Computed values

| formula | space group | functional | isochoric heat capacity (50 K) [J/(mol K)] | isochoric heat capacity (100 K) [J/(mol K)] | isochoric heat capacity (200 K) [J/(mol K)] | isochoric heat capacity (298 K) [J/(mol K)] | isochoric heat capacity (600 K) [J/(mol K)] | isochoric heat capacity (1000 K) [J/(mol K)] |
|---|---|---|---|---|---|---|---|---|
| ordered Mg₀.₅Hg₀.₂₅Cd₀.₂₅S | I4̄2m | r2SCAN | 14.0 | 26.6 | 40.4 | 45.2 | 48.6 | 49.4 |
| Ca₃Ga₂P₄ | C2/c | r2SCAN | 47.7 | 120.6 | 184.5 | 204.3 | 219.6 | 222.3 |